Computed values

K2UOSe3 [Immm] by r²SCAN+rVV10 => average net Bader charge per K atom 0.82 e, average net Bader charge per U atom 2.33 e, average net Bader charge per O atom -1.08 e, average net Bader charge per Se atom -0.96 e
TlNbOCl4 [C2] by r²SCAN+rVV10 => average net Bader charge per Tl atom 0.79 e, average net Bader charge per Nb atom 2.59 e, average net Bader charge per O atom -1.04 e, average net Bader charge per Cl atom -0.58 e